Computed values

Within r²SCAN+rVV10, KSnVSe4 (Pm) is found to have a nearest-neighbour bond length d(V–Se) of 2.58 angstrom, a nearest-neighbour bond length d(Sn–Se) of 2.69 angstrom and a nearest-neighbour bond length d(K–Se) of 3.27 angstrom. Within r2SCAN, cubic Zr3Al3N (Fd-3m, #227) is found to have an elastic constant C11 of 274 GPa, an elastic constant C12 of 78.7 GPa and an elastic constant C44 of 92.0 GPa. Within r²SCAN+U, triclinic Ti6VO12 (P1, #1) is found to have a mean atomic volume of 10.2 Å³ per atom. Within r²SCAN+rVV10, orthorhombic La3AlO (Cmcm, #63) is found to have a slope of ln(magnetic moment) vs. ln(volume) of 11.4 and a B of 56.4 GPa. monoclinic bismuth oxyselenide (Bi2O2Se) (C2/c, #15) was studied in r²SCAN+rVV10, where its percentage change in lattice constant a for a volume change of 1% equals 0.64, its percent change in lattice parameter b per 1% change in volume equals 0.17 and its percent c-axis strain at 1% volumetric strain equals 0.23. Within r²SCAN+rVV10, Rb2MnSnS4 (I-4) is found to have a modulus of the Mn atomic spin moment with SO coupling of 4.16 Bohr magnetons. Within r²SCAN+rVV10, triclinic C16H13Cl2FN2OS (P-1, #2) is found to have a nearest-neighbour bond length d(C–S) of 1.71 angstrom and a nearest-neighbour bond length d(C–Cl) of 1.72 angstrom. CdHgSe2 (Cm) was studied in PET-MAD-S 1.6 (machine-learned potential), where its mean atomic volume equals 29.3 Å³ per atom.